DFT results

Task: estimate the DFT-PBEsol result for TaPt4 (I4/m).
Answer: frequency of the lowest Γ-point optical mode (negative values denote imaginary frequencies) 101.2 cm⁻¹

Q: What does DFT-r2SCAN give for Al2CS (P-4m2)?
A: The cell volume per atom is 15.2 Å³/atom.

Q: What does r2SCAN + spin-orbit coupling give for electrons in pyrite-type lead(IV) oxide (remark: The undoped crystal's own electrons and holes change the coefficient by 10 μV/K or more up to 10¹⁹ per cm³ at 300 K, up to 10²⁰ at 600 K and up to 10²⁰ at 900 K, and the second set's often at heavier doping and lower temperature too. Those values, of which some even have their sign reversed, hang on the overlap, and on giving electrons and holes the same relaxation time. r2SCAN can close a real gap. HSE06 gives these bands no gap)?
A: The absolute Seebeck coefficient S(T = 600 K) at doping level N = 1e+18 cm⁻³ is -23 μV/K, the absolute Seebeck coefficient S(T = 600 K) at doping level N = 1e+19 cm⁻³ is -25 μV/K and the absolute Seebeck coefficient S(T = 600 K) at doping level N = 1e+20 cm⁻³ is -49 μV/K.

Task: estimate the r2SCAN+rVV10 result for nitrosyl tetrafluoroborate ((NO)(BF₄)) (No. 19).
Answer: E_form -2.07 eV per atom

Task: estimate the DFT-r2SCAN result for Ta3SnC (Cmcm).
Answer: bulk elastic modulus 190 GPa

Task: estimate the DFT-r2SCAN result for ZrTi₃Co₄ (No. 123).
Answer: slope of ln(magnetic moment) vs. ln(volume) 2.19 and bulk modulus (K) 149 GPa

Q: What does DFT-r2SCAN give for Fe6Al9Ge (P4mm)?
A: The crystal density is 5.41 g/cm³, the E_hull (compound itself excluded from the hull) is 47 meV atom⁻¹, the cohesive energy of the solid is 4.20 eV per atom and the density of states at the Fermi level is 0.25 per eV per atom.

Task: estimate the DFT-r2SCAN result for BaAg2GeS4 (I-42m).
Answer: powder SHG coefficient 7.52 pm/V, maximum SHG coefficient d for parallel pump and harmonic polarizations 10.3 pm/V and Miller δ 0.060 pm/V

Q: What does PET-OMat-S (machine-learned potential) give for TiRuCoP₂ (No. 119)?
A: The Hill-averaged shear modulus G_H is 32.87 GPa, the polycrystalline Young's modulus (Hill) is 93.24 GPa, the elastic constant C11 is 281.5 GPa, the elastic constant C12 is 133.3 GPa, the elastic constant C13 is 138.8 GPa and the elastic constant C33 is 329.6 GPa.

Task: estimate the DFT-r2SCAN result for VPdPt (Imm2).
Answer: ρλ figure of merit along the worst transport axis 20.5 ×10⁻¹⁶ Ω m²

Task: estimate the DFT-r2SCAN result for BaMg2Ni9 (R-3m).
Answer: Ba 5d contribution to N(E_F) in states per eV per Ba atom 0.34 and Ni 3d contribution to N(E_F) in states per eV per Ni atom 0.89

Task: estimate the DFT-r2SCAN result for barium hexafluorohafnate (BaHfF₆) (No. 225).
Answer: main component V_zz of the EFG tensor at Ba 0.00 ×10²¹ V/m², main component V_zz of the EFG tensor at Hf 0.00 ×10²¹ V/m², main component V_zz of the EFG tensor at F 3.76 ×10²¹ V/m² and asymmetry parameter η of the F EFG tensor 0.00

Q: What does DD-RSH-CAM give for the Li_Ca defect in calcium gallate (CaGa₂O₄) (No. 33) (site 4a at 0.18 0.49 0.05)?
A: The (3+/0) level relative to the valence band maximum is 2.00 eV, the (3+/0) level's depth below the conduction band minimum is 4.75 eV, the (0/-) level relative to the valence band maximum is 2.56 eV and the (0/-) level's depth below the conduction band minimum is 4.19 eV.

Q: What does r2SCAN+U give for ZnAl₂VO₆ (No. 15)?
A: The volume magnetization μ_0M is 0.11 T.

Task: estimate the PBEsol+D3 result for Ba₄BiTe₂Br (No. 139) (on the lattice of Sr4BiTe2Br).
Answer: frequency of the lowest Γ-point optical mode (negative values denote imaginary frequencies) 27.55 cm⁻¹

Task: estimate the DFT-r2SCAN result for LaPdAgGe₂ (No. 119).
Answer: ε″ (interband, 3 eV) 10 and ε″ (interband, 5 eV) 9.2